Calculated properties

## CuScSb2S5 (Cmc21), F on S's site, site 4a at 0 0.15 0.43
r²SCAN+rVV10 with HSE06 band edges results
(1+/1−) level relative to the valence band maximum: 1.14 eV
(1+/1−) level's depth below the conduction band minimum: 0.43 eV

## Re6Se7I4 (R3c), point defect V_{I}, crystallographic site 6a located at 0, 0, 0.14
r²SCAN+rVV10 with HSE06 band edges results
remark: further charges may be stable
(0/1−) level relative to the valence band maximum: 1.07 eV
(0/1−) level's depth below the conduction band minimum: 1.42 eV

## amorphous La40O60, point defect Na_{La}, avg. over sites
HSE06 hybrid DFT results
remark: this method failed its lab check; a learned potential made the glass
(0/1−) level relative to the valence band maximum: 1.89 eV
(0/1−) level's depth below the conduction band minimum: 2.83 eV
(1−/2−) level relative to the valence band maximum: 0.98 eV
(1−/2−) level's depth below the conduction band minimum: 3.74 eV
(0/2−) level relative to the valence band maximum: 1.44 eV
(0/2−) level's depth below the conduction band minimum: 3.29 eV

## ZnAlON (Pmc21), Al vacancy
HSE06 hybrid DFT results
(3+/1+) level relative to the valence band maximum: 1.05 eV
(3+/1+) level's depth below the conduction band minimum: 2.39 eV
(1+/1−) level relative to the valence band maximum: 1.07 eV
(1+/1−) level's depth below the conduction band minimum: 2.37 eV
(1−/2−) level relative to the valence band maximum: 1.86 eV
(1−/2−) level's depth below the conduction band minimum: 1.58 eV